First-principles data

Calculations on Ti₄V₂Sn₃C₃ (space group C2/c, monoclinic) with r2SCAN meta-GGA yield a V-site μ_spin magnitude (incl. SOC) of 0.66 Bohr magnetons.
Calculations on Zr₂CoCu (space group P4/mmm, tetragonal) with r2SCAN meta-GGA yield a number of 4d electrons per zirconium atom in filled states of 3.2, a centre of gravity of the occupied Zr 4d states with respect to the Fermi energy of -2.20 eV, a number of 3d electrons per cobalt atom in filled states of 7.7, a centre of gravity of the occupied Co 3d states with respect to the Fermi energy of -2.57 eV, a number of 3d electrons per copper atom in filled states of 9.6 and a centre of gravity of the occupied Cu 3d states with respect to the Fermi energy of -3.37 eV.
Calculations on interstitial N in BaHfN2 (space group P4/nmm) with r2SCAN with HSE06 band edges (remark: further charges may be stable) yield a transition level ε(+1/0) measured from the VBM of 1.11 eV, a transition level ε(+1/0) measured down from the CBM of 1.18 eV, a transition level ε(0/-1) measured from the VBM of 1.31 eV and a transition level ε(0/-1) measured down from the CBM of 0.98 eV.
With r2SCAN meta-GGA, we obtain for Mn₄RuGa₅ (space group P4/m, tetragonal) a formation energy of -0.24 eV per atom.
Calculations on Ag₃IrCl₇ (space group Cm, monoclinic) with r2SCAN+rVV10 yield an ωp of 1.44 eV, a Fermi velocity vF (rms) of 2.03 ×10⁵ m/s, a λ × ρ0 of 53.0 ×10⁻¹⁶ Ω m², a lowest plasma frequency ωp of 0.33 eV, a maximum Drude plasma frequency of 2.07 eV and a best-axis ρλ of 27.7 ×10⁻¹⁶ Ω m².
Calculations on Rh3Cu2Ag2 (space group Cmcm) with r2SCAN meta-GGA yield a unit cell dimension a of 3.833 Å, a b-axis lattice constant of 27.56 Å, a cell length c of 3.771 Å, a crystallographic density Dx of 10.87 g/cc and a mean nearest-neighbor separation of 2.660 Å.
With r2SCAN+rVV10, we obtain for C₁₃H₁₇NO₃ (space group P-1, triclinic) a principal component of the electric field gradient at the nitrogen site of -3.79 ×10²¹ V/m², an EFG asymmetry parameter η at the N site of 0.86, a N quadrupolar coupling constant CQ (absolute value) of 1.87 MHz and a highest nuclear quadrupole resonance frequency of nitrogen of 1.81 MHz.
Calculations on ordered Sr₀.₅Ca₀.₅UO₄ (space group R-3m, rhombohedral) with HSE06 hybrid DFT yield a calculated Eg of 3.67 eV.
With r2SCAN meta-GGA, we obtain for CaPt₂In₅ (space group Immm, orthorhombic) a principal component of the electric field gradient at the calcium site of 3.58 ×10²¹ V/m², an EFG asymmetry parameter η at the Ca site of 0.34, a Ca quadrupolar coupling constant CQ (absolute value) of 3.54 MHz and a highest nuclear quadrupole resonance frequency of calcium of 0.749 MHz.
With r2SCAN meta-GGA, we obtain for VCuSb (space group I4/mmm) a V-site μ_spin magnitude (incl. SOC) of 1.50 Bohr magnetons.
With r2SCAN meta-GGA, we obtain for Mg₃Hf₂ZrN₆ (space group C2/m, monoclinic) (remark: without LO-TO splitting) a top zone-centre optical mode of 655 cm^-1.
Calculations on LaMgCuAg (space group F-43m, cubic) with r2SCAN meta-GGA yield a shortest La–Ag distance of 3.06 Å, a shortest La–Cu distance of 3.06 Å and a shortest Mg–Cu distance of 3.06 Å.